{"compound": "HfAl2PbO6", "space_group": "Amm2", "method": "vdW-DF-cx", "volume [Å³/atom]": 11.2}
{"compound": "perovskite InLaO3", "system": "Vac_O defect, 4c site (0.46, 0.25, 0.61), most favorable growth conditions for this defect", "method": "r²SCAN with HSE06 band edges", "remark": "further charges may be stable", "formation energy with Fermi level in mid gap [eV]": 0.67}
{"compound": "Ti3PN", "space_group": "Cmcm", "method": "r2SCAN", "net moment [μB/atom]": 0.00}
{"compound": "Sn3Au8Ba3", "space_group": "C2/m", "method": "r2SCAN", "volume [Å³/atom]": 25.3}
{"compound": "MnH2I4", "space_group": "P-1", "method": "HSE06", "calculated band gap [eV]": 3.47}
{"compound": "ZrTi2Ni", "space_group": "Cmcm", "method": "r2SCAN", "states at the Fermi level per eV per atom of its element (Zr 4d)": 0.57, "states at the Fermi level per eV per atom of its element (Ti 3d)": 0.70, "states at the Fermi level per eV per atom of its element (Ni 3d)": 0.24}
{"compound": "ordered AlP0.75As0.25", "space_group": "R3m", "method": "r2SCAN", "lattice constant a [Å]": 3.905, "lattice constant c [Å]": 38.27, "density [g/cm³]": 2.719, "mean distance to the nearest neighbour [Å]": 2.378, "shortest distance from P to its first shell of neighbours [Å]": 2.368, "longest distance from P to its first shell of neighbours [Å]": 2.384}
{"compound": "PtIr4V5", "space_group": "P4/mmm", "method": "r2SCAN", "remark": "metallic, and in good metals electrons carry most of the heat", "bulk over shear modulus": 2.17, "longitudinal sound speed [km/s]": 5.49, "transverse sound speed [km/s]": 2.93, "mean sound speed [km/s]": 3.27, "Debye temperature [K]": 407, "minimum lattice thermal conductivity [W/(m K)]": 1.1}
{"compound": "La2ZnPdO6", "space_group": "P21/c", "system": "Pd on La's site", "method": "HSE06", "transition level above valence band (+1/0) [eV]": 0.90, "transition level below conduction band (+1/0) [eV]": 2.04, "transition level above valence band (0/-1) [eV]": 1.37, "transition level below conduction band (0/-1) [eV]": 1.57}
{"compound": "trigonal SrMg2Sb2(0001)/tetragonal Ba4Sb2O(101)", "method": "r²SCAN+rVV10", "work of separation [J/m²]": 0.680, "shortest distance across [Å]": 1.95, "interface dipole [eV]": 1.59}
{"compound": "Mg5CaS6", "space_group": "C2/m", "method": "r2SCAN", "strongest Raman line [cm-1]": 271, "strongest Raman line percent of area": 15, "strongest Raman line efficiency [×10⁻⁹ per cm per sr]": 5.4, "total Raman efficiency [×10⁻⁹ per cm per sr]": 36, "mean electronic permittivity": 4.89}
{"compound": "Zn5Au5Ba2", "space_group": "Amm2", "method": "r2SCAN", "states at the Fermi level [per eV per atom]": 0.41}
{"compound": "Cd2Mg2Te3Se", "space_group": "C2", "method": "HSE06", "calculated band gap [eV]": 2.32}
{"compound": "AuAsTe", "space_group": "C2/c", "system": "temperature: 300", "method": "Boltzmann equation in r²SCAN+rVV10", "mean lattice thermal conductivity at 300 K by the Boltzmann equation in r2SCAN [W/(m K)]": 3.78, "lattice thermal conductivity in its worst direction at 300 K by the Boltzmann equation in r2SCAN [W/(m K)]": 1.95, "ratio of the best direction's lattice thermal conductivity to the worst's at 300 K by the Boltzmann equation in r2SCAN": 2.61, "mean width of the phonons, as a share of their frequency, at 300 K by the Boltzmann equation in r2SCAN [%]": 0.85, "share of the lattice thermal conductivity that is tunnelling between modes at 300 K by the Boltzmann equation in r2SCAN [%]": 1.60}
{"compound": "Eu2Te4O11", "space_group": "C2/c", "method": "r2SCAN", "sizes of spin moments (with spin-orbit coupling, Eu) [μB]": 5.93, "net spin moment (with spin-orbit coupling) [μB per formula unit]": 11.95}
{"compound": "MnBi2Te4", "space_group": "R-3m", "method": "r2SCAN", "energy of formation [eV/atom]": -0.34}
{"compound": "SnCaSr2Se4", "space_group": "P2/m", "system": "T = 300 K", "method": "r²SCAN+rVV10", "lattice thermal conductivity within one 100 nm grain (a) [W/(m K)]": 1.7, "lattice thermal conductivity within one 100 nm grain (b) [W/(m K)]": 2.0, "lattice thermal conductivity within one 100 nm grain (c) [W/(m K)]": 1.8}
{"compound": "EuKBr3", "space_group": "R-3", "method": "r²SCAN+rVV10 shifted to the HSE06 gap", "refractive index at long wavelengths": 1.65, "electronic permittivity": 2.73, "refractive index at 589 nm": 1.68, "birefringence at long wavelengths": 0.016, "birefringence at 589 nm": 0.021, "Abbe number": 29}
{"compound": "SrLa4Sb5", "space_group": "Immm", "method": "r²SCAN+rVV10", "bulk modulus [GPa]": 52}
{"compound": "Cs3BiO3", "space_group": "P213", "method": "r²SCAN and r²SCAN+rVV10", "remark": "signs depend on the cell's orientation", "ions' part of the Pockels coefficient (r41) [pm/V]": -0.30}
{"compound": "SnAg2Se2S", "space_group": "Cmc21", "system": "Sb_Sn defect, optimal growth conditions for forming the defect", "method": "r²SCAN+rVV10 with HSE06 band edges", "remark": "further charges may be stable", "formation energy with Fermi level in mid gap [eV]": 0.48}
{"compound": "LiCaYF6", "space_group": "P3", "method": "r2SCAN", "static permittivity": 11.5}
{"compound": "KRb2As2", "space_group": "C2/c", "method": "r²SCAN+rVV10", "magnetisation [T]": 0.064, "spin polarisation at Fermi level [%]": -99}
{"compound": "Zn12Sr", "space_group": "I4/mmm", "method": "r2SCAN", "states at the Fermi level per eV per atom of its element (Sr 4d)": 0.62, "states at the Fermi level per eV per atom of its element (Zn 3d)": 0.005}
{"compound": "TaFeMg2O6", "space_group": "R3", "method": "r²SCAN+U", "vibrational free energy (50 K) [meV/atom]": 71, "vibrational free energy (100 K) [meV/atom]": 70, "vibrational free energy (200 K) [meV/atom]": 63, "vibrational free energy (298 K) [meV/atom]": 50, "vibrational free energy (600 K) [meV/atom]": -27, "vibrational free energy (1000 K) [meV/atom]": -184}
{"compound": "Al3Au2", "space_group": "P-3m1", "method": "PET-OMAD-S (machine-learned potential)", "remark": "without LO-TO splitting", "top optical phonon [cm-1]": 270}
{"compound": "EuKSiS4", "space_group": "P21", "method": "r²SCAN+rVV10", "energy of formation [eV/atom]": -1.50}
{"compound": "CdHg5S2Se4", "space_group": "P1", "method": "optPBE-vdW", "volume [Å³/atom]": 29.8}
{"compound": "Bi6MgO16S2", "space_group": "C2", "method": "r2SCAN", "calculated least direct gap [eV]": 3.61, "calculated band gap with spin-orbit coupling [eV]": 3.24}
{"compound": "CaFe2O4-type Gd2BaO4", "method": "r2SCAN", "vibrational free energy (50 K) [meV/atom]": 46, "vibrational free energy (100 K) [meV/atom]": 43, "vibrational free energy (200 K) [meV/atom]": 30, "vibrational free energy (298 K) [meV/atom]": 6, "vibrational free energy (600 K) [meV/atom]": -105, "vibrational free energy (1000 K) [meV/atom]": -310}
{"compound": "(100) ordered SrS0.2Se0.8 surface", "space_group": "I4/mmm", "system": "d_slab = 4.4 Å", "method": "HISS", "remark": "doubtful: it includes the strain energy of another functional's geometry", "surface energy [J/m2]": 0.68}
{"compound": "monoclinic As2Se3(010) covered by hexagonal NbSi2(0001)", "method": "r²SCAN+rVV10 with HSE06 band edges", "remark": "this method failed a lab check: a barrier's change between two metals on one substrate", "electron barrier [eV]": 1.10, "hole barrier [eV]": 0.86}